Calculated properties

crystal  symmetry  case  theory  remark  ΔEf [eV]
Zn8Se3Te5  Cm  Se_Te^{×} (site 3 of 5), supercell size: 32 atoms, reference: pure elements  AM05  doubtful: it includes the strain energy of another functional's geometry  -0.53
UCoS3  Pnma  v_S^{×}, 8d site (0.17, 0.55, 0.67), S-rich conditions  r2SCAN  -  2.05
AlSr3Sb3  Cmce  v_Sb^{×}, Wyckoff site 8f, x = 0, y = 0.21, z = 0.39, Sb-rich chemical potential  r²SCAN+rVV10  -  3.03
V2NbTa2C5  R3m  neutral Nb-on-Ta antisite (site 2 of 2), 40-atom cell, from the pure elements  SCAN+rVV10  doubtful: it includes the strain energy of another functional's geometry  -0.07
IrRu5Nb4  P-1  v_Nb^{×} (9-fold site), supercell size: 30 atoms, reference: pure elements  PET-OMAD-S (machine-learned potential)  -  3.14
AuPd3  I4/mmm  v_Pd^{×} (site 1 of 2), 32-atom host supercell, Au-rich regime  r2SCAN  -  1.00
Y4N3F3  I213  v_N^{×}, nitrogen-rich environment  r2SCAN  -  3.68
Cu2AsO4  I41/amd  neutral Cu-on-As antisite, 28-atom cell, from the pure elements  HSE06  doubtful: it includes the strain energy of another functional's geometry  0.81
HgCa2N2  I4/mmm  v_N^{×}, nitrogen-rich environment  r²SCAN+rVV10  -  0.32
Al9InSb10  P1  v_Al^{×} (site 9 of 9), supercell size: 40 atoms, reference: pure elements  OFR2  doubtful: it includes the strain energy of another functional's geometry  2.65
SnCr2Te4  I41/amd  neutral Te vacancy, 28-atom cell, from the pure elements  MS0  doubtful: it includes the strain energy of another functional's geometry  1.75
Pb3CdSeTe3  Pmmm  neutral Pb-on-Te antisite (site 1 of 2), 32-atom cell, from the pure elements  PBEsol  doubtful  1.74
Ga2Te5  I4/m  neutral Te vacancy, site 2a at 0 0 0, Te-rich  r²SCAN+rVV10  -  1.73
Sr5InGa5  P-6m2  neutral Ga vacancy (4-fold site), 33-atom cell, from the pure elements  PBEsol  -  1.46
MoW7Se16  P-6m2  v_W^{×}, 1a position, fractional coordinates 0, 0, 0, tungsten-rich environment  r²SCAN+rVV10  -  5.42
ErSi (erbium monosilicide)  Cmcm  v_Si^{×}, silicon-rich environment  r2SCAN  -  2.71
In5Ga2As7  P1  neutral Ga-on-In antisite (site 5 of 5), 28-atom cell, from the pure elements  MACE-MPA-0 (machine-learned potential)  -  -0.14
AlZr4N2  Cmcm  O_i^{×}, supercell size: 28 atoms, reference: pure elements  HSE06  doubtful: it includes the strain energy of another functional's geometry  -3.61
Sn2Ni3Pd3  Pmmm  v_Pd^{×} (next to 6 Ni, 2 Pd and 4 Sn), supercell size: 32 atoms, reference: pure elements  HSE06  doubtful: it includes the strain energy of another functional's geometry  1.71
Y2Ni3Cu  P63/mmc  neutral Ni vacancy, 36-atom cell, from the pure elements  HSE06  doubtful: it includes the strain energy of another functional's geometry  2.02
Cu2YLaO2Te2  P4mm  v_La^{×}, supercell size: 32 atoms, reference: pure elements  PBEsol  doubtful  6.51
Sn2CdPbTe4  P2/m  v_Pb^{×}, supercell size: 32 atoms, reference: pure elements  MS1  doubtful: it includes the strain energy of another functional's geometry  1.21
HgCd6S4Se3  R3m  S_i^{×}, supercell size: 42 atoms, reference: pure elements  PBEsol  -  1.24
CuGa4AlO8  F-43m  neutral O vacancy (next to 1 Al and 3 Ga), 28-atom cell, from the pure elements  HSE06  doubtful: it includes the strain energy of another functional's geometry  5.93